Calculated properties

Compound, Symmetry, Method, Remark, Result
Cs4CePm3S8, No. 166, r2SCAN+rVV10, -, electron effective mass mn* (density of states) 0.88 mₑ; NC (300 K) 2.1e+19 cm^-3; energy difference from the first conduction band to the next with the same spin 0.00 eV; energy distance to the bottom of the conduction band of opposite spin 0.02 eV; density of states effective mass of holes 15 mₑ; effective valence band density of states (300 K) 1.4e+21 cm^-3
Si0.86Ca0.14O1.24N0.413 glass, -, r2SCAN+rVV10, a learned potential made the glass, mass density (ρ) 2.54 g/cm3
SnTe2, No. 194, LDA, -, DOS within ~0.2 eV of EF 0.593 states/eV per atom
SrIr12B6, No. 166, r²SCAN, -, "CIELAB lightness L* 79; CIELAB red-green coordinate a* 1; CIELAB yellow-blue coordinate b* 0.00; CIE 1976 a,b chroma 1"
FeTi3V2(PO4)6, No. 146, r2SCAN+U, -, electron effective mass mn* (density of states) 6.5 mₑ; NC (300 K) 4.2e+20 cm^-3; energy difference from the first conduction band to the next with the same spin 0.12 eV; energy distance to the bottom of the conduction band of opposite spin 0.13 eV; density of states effective mass of holes 18 mₑ; effective valence band density of states (300 K) 1.8e+21 cm^-3
Sc8AsP3Te4, R-3m, r²SCAN, -, modulus of elasticity in shear 55.6 GPa; Young's modulus (Y) 136 GPa; Poisson's ratio 0.22; calculated density 4.86 g/cm3; B 82.1 GPa; universal anisotropy index A^U 0.36
ordered W0.5Mo0.5C, No. 25, GGA-PBEsol, -, DOS within ~0.2 eV of EF 0.187 states/eV per atom; average vF 5.109 10⁵ m/s
Hf3Mn2Si4, No. 12, r²SCAN, -, volume per atom 16 Å³/atom
cubic antiperovskite Ca3SnO, -, AM05+SOC, doubtful, lowest ω_opt(Γ) (< 0 if imaginary) 115.1 1/cm
GeSbTe3, No. 160, r2SCAN+D4, -, magnetization M 0.0 μB per atom
Y3Al3Sn2, No. 63, r²SCAN, -, main component Vzz of the EFG tensor at Sn 7.83 ×10²¹ V/m²; asymmetry parameter of the electric field gradient at Sn 0.26
RbMnNpS4, No. 11, HSE, -, calculated lowest direct bandgap 0.52 eV